Calculated properties

Within r2SCAN, Mg₄AgAu₅InHg (space group #10) is found to have a cell volume (Z = 1) of 219.3 Å³ and a volume per atom of 18.27 Å³.
Sr₃Y₈CrF₃₂ (space group #1) was studied in r2SCAN0, where its volume of the conventional unit cell equals 571.6 Å³ and its number of formula units Z equals 1.
Within r2SCAN, SrH₂ (strontium hydride) (space group #225) is found to have a unit cell volume (12 atoms) of 201.0 Å³ and a volume per atom of 16.75 Å³.
NaNiHF2 (space group P4/mmm) was studied in r2SCAN+rVV10, where its cell volume V equals 52.40 Å³ and its number of atoms in the cell equals 5.